Calculated properties

CoNi2InC (P4/mmm) by r2SCAN meta-GGA -> field gradient Vzz (Co) 0.27 ×10²¹ V/m², field gradient's asymmetry (Co) 0.00, quadrupole coupling size (Co) 2.78 MHz, highest NQR line (Co) 0.595 MHz, field gradient Vzz (Ni) -2.12 ×10²¹ V/m², field gradient's asymmetry (Ni) 0.22
francium zinc hydride (Fr₃ZnH₅) (I4/mcm) by r2SCAN meta-GGA -> field gradient Vzz (Zn) -0.54 ×10²¹ V/m², field gradient's asymmetry (Zn) 0.00, quadrupole coupling size (Zn) 1.59 MHz, highest NQR line (Zn) 0.478 MHz
Ag6ZnAl3 (P21/m) by r2SCAN meta-GGA -> field gradient Vzz (Zn) 0.67 ×10²¹ V/m², field gradient's asymmetry (Zn) 0.37, quadrupole coupling size (Zn) 1.96 MHz, highest NQR line (Zn) 0.574 MHz
La3AlO (Cmcm) by r2SCAN+rVV10 -> field gradient Vzz (Al) 2.75 ×10²¹ V/m², field gradient's asymmetry (Al) 0.48, quadrupole coupling size (Al) 9.76 MHz, highest NQR line (Al) 2.81 MHz, field gradient Vzz (O) -0.38 ×10²¹ V/m², field gradient's asymmetry (O) 0.76